DFT results

Zr5Mo (C2/m)
functional: DFT-PBEsol
cell volume per atom: 21 Å^3/atom

AgBSe2 (I-42d)
functional: HSE06+D3
cell volume per atom: 18 Å^3/atom

MnIr3Al4 (Pmmm), (001) facet, IrAl-terminated, with IrAl and IrAl beneath
functional: DFT-r2SCAN
work function: 5.1 eV

Ag(PF6)2 (P-1)
functional: DFT-HSE06
largest sphere-integrated Ag moment magnitude: 0.66 μB

Ag5VO4F2 (Amm2)
functional: DFT-r2SCAN
remark: elastically unstable
elastic constant C44: 15.5 GPa
elastic constant C55: 6.3 GPa
elastic constant C66: -10.7 GPa

V8CrMo3 (C2/m), +1.5% biaxial (100) strain at constant perpendicular cell length
functional: DFT-PBEsol
calculated VBM–CBM gap: 0.0 eV

TaMoO4 (P-42_1m), (110) facet
functional: DFT-r2SCAN
adsorption energy of intact H2 (r²SCAN): -0.42 eV

P6/mmm NbB2(10-11) on P4/nmm LaOCl(001)
functional: r²SCAN+rVV10
remark: this method failed a lab check: work of separation
separation work: 0.63 J/m²

copper cadmium germanium sulfide (I-42m), at 300 kelvin
functional: DFT-r2SCAN
lattice thermal conductivity κ_L: 5.0 W/m·K
lattice thermal conductivity without isotope scattering: 5.1 W/m·K
polycrystalline lattice thermal conductivity (100 nm grain size): 2.4 W/m·K
thermal diffusivity of the lattice: 2.6 mm²/s
C_V per unit volume: 1.91 MJ/(m³ K)
anharmonic linewidth/frequency (heat-capacity-weighted, %): 2.5

SrAlB2O6 (R-3)
functional: DFT-r2SCAN
cell parameter a: 4.889 Å
unit-cell parameter c: 15.73 Å
ρ_calc: 3.554 g/cc
mean distance to the closest neighbouring atom: 1.544 Å
minimum first-shell coordination distance d_min of Sr: 2.657 Å
longest Sr–X distance (X = first-shell neighbor): 2.657 Å

C7H7Cl2CuN7 (P-1), at 1.5 GPa
functional: r²SCAN+D3(BJ)
volume change: -8.349 %

TiCr2Co9 (R3m)
functional: r²SCAN + SOC
spin magnetization μ₀M: 0.44 T

amorphous Si85Mg15 oxynitride with 79% N
functional: DFT-r2SCAN
remark: a learned potential made the glass
DC dielectric constant: 8.253

Hg2ZnCd7S4Se6 (Cm)
functional: Stillinger-Weber (force field)
bulk modulus B_0: 59 GPa

SrLaInO4 (Pca2_1)
functional: r²SCAN shifted to the HSE06 gap
a-axis refractive index at 589 nm: 2.00
refractive index n_b at 589 nm: 2.00
n (E ∥ c, λ = 589 nm): 1.99

LiZrAs (P4/nmm)
functional: the RPA on a second structure type (on r²SCAN's orbitals)
RPA energy difference (half-Heusler minus reference structure): 387 meV atom⁻¹
abs(ΔE_RPA) relative to the half-Heusler phase: 387 meV atom⁻¹

TiNiH3 (Cmcm)
functional: DFT-r2SCAN
cell volume per atom: 7 Å^3/atom

InPSeS3 (P1)
functional: r²SCAN and r²SCAN+rVV10
remark: signs depend on the cell's orientation
ionic contribution to the clamped EO tensor element r52: 1.63 pm/V
ionic contribution to the clamped EO tensor element r41: 1.45 pm/V
ionic contribution to the clamped EO tensor element r63: 1.05 pm/V
ionic contribution to the clamped EO tensor element r13: 0.82 pm/V
ionic contribution to the clamped EO tensor element r23: -0.86 pm/V
ionic contribution to the clamped EO tensor element r51: 0.93 pm/V

Bi14O16(SeO4)5 (C2), interstitial H atom
functional: r²SCAN with HSE06 band edges
free-to-bound emission linewidth at 300 K (electron capture in charge state 0): 0.73 eV

vanadium(IV) telluride (C2/m)
functional: r²SCAN+rVV10
logarithmic derivative of the magnetic moment with respect to volume: 0.64
bulk modulus under hydrostatic loading: 34.6 GPa

SrBe3O4 (P-62c)
functional: DFT-r2SCAN
average self-force constant of Sr: 119 N/m
average self-force constant of Be: 296 N/m
average self-force constant of O: 282 N/m

glassy Hf0.54Ta0.46O2.23
functional: r²SCAN+rVV10
remark: a learned potential made the glass
Cahill-Watson-Pohl minimum thermal conductivity at T = 300 K: 0.86 W/m·K
Cahill–Pohl κ_min(T → ∞): 0.94 W/m·K
v_L: 4.44 km s⁻¹
shear-wave velocity V_S: 2.37 km s⁻¹

KAs4N3O6 (P6/mmm)
functional: rev-vdW-DF2
calculated VBM–CBM gap: 2.7 eV

Ba5MgIn2 (I4/mcm)
functional: DFT-r2SCAN
net magnetic moment μ: 0.0 μB per atom

GdAl22O34 (P-1)
functional: DFT-r2SCAN
cell volume per atom: 11 Å^3/atom

Zn2FeTa2O8 (C2/c)
functional: r²SCAN+U
bulk modulus B_0: 146 GPa

Ti2PdCu3Al2 (P-4m2)
functional: DFT-r2SCAN
reflection dip wavelength λ_dip: 420 nm
reflectance at the dip minimum: 38 %

Ba2PtAuAs2 (P-6m2)
functional: r²SCAN+rVV10
bare intraband plasma frequency ħω_p: 3.35 eV
lowest principal unscreened plasma frequency: 0.26 eV
lowest bulk plasmon energy: 11.67 eV
α_s (opaque sample): 57 %
light transmittance τ_v of a 10 nm layer: 46 %
spectral width of the indefinite-permittivity range: 0.32 eV

RbDyS2(10-14)/SiO2(100) (I-42d)
functional: r²SCAN+rVV10 with HSE06 band edges
remark: 4f levels left out
valence band lineup (RbDyS2 measured from SiO2): 2.62 eV
conduction band lineup (RbDyS2 measured from SiO2): -2.07 eV

KAlTe2 (I4/mcm), (110) facet
functional: DFT-r2SCAN
surface energy: 0.2 J/m²

AgCu2AsTe4 (I-42m), +1.6% biaxial strain in the (001) plane, other dimensions held
functional: DFT-r2SCAN
min. optical phonon freq. at Γ (imag. as negative): 38.01 1/cm

Hg3Se2Br2 (C2/m)
functional: r²SCAN+rVV10
bulk modulus B_0: 26 GPa